- WIBr$_2$ (No. 63): r2SCAN+U+rVV10 net moment m per formula unit 0.00 μ_B
- CrRb$_2$CsF$_6$ (No. 225): PBEsol+SOC (remark: another spin order may be lower) magnetic moment 3.00 μB/formula unit
- Au$_3$Pd$_4$Ca (No. 51): r2SCAN meta-GGA total magnetic moment 0.00 μB per formula unit
- Al$_3$CuSc$_3$Ge$_2$ (No. 189): r2SCAN meta-GGA magnetic moment 0.00 μB per formula unit
- TiCr2AlC2 (P63/mmc): r2SCAN meta-GGA net magnetic moment 0.00 μB/formula unit
- Ni$_8$Sn$_7$SiB$_{16}$O$_{48}$ (No. 148): r2SCAN+U (remark: the magnetic order is undecided) net magnetic moment 0.00 μB/formula unit
- PdCa$_6$Ge$_2$ (No. 189): r2SCAN meta-GGA magnetic moment 0.22 μB per formula unit
- AgTlNa$_2$Br$_4$ (No. 123): r2SCAN meta-GGA total magnetic moment per formula unit 0.00 μB
- TlAsS2 (Cc): r2SCAN meta-GGA magnetic moment 0.00 μB/formula unit
- MgCu$_5$O$_8$ (No. 119): r2SCAN+U magnetic moment per formula unit 0.00 μB
- Ni3CrTe4 (P-43m): r2SCAN meta-GGA magnetic moment per formula unit 0.00 μB
- PbTlOF (No. 57): r2SCAN+rVV10 net magnetic moment 0.00 μB/formula unit
- GaTi$_3$C$_4$ (No. 221): DFT (PBEsol) total magnetic moment per formula unit 0.00 μB
- UPt4In (F-43m): DFT (PBE) magnetic moment 0.00 μB per formula unit
- MnZr$_3$Hf$_3$Te$_2$ (No. 189): r2SCAN meta-GGA total spin moment 2.13 μB per formula unit
- Ta$_5$S$_2$ (No. 139): r2SCAN+rVV10 net moment 0.00 μB/formula unit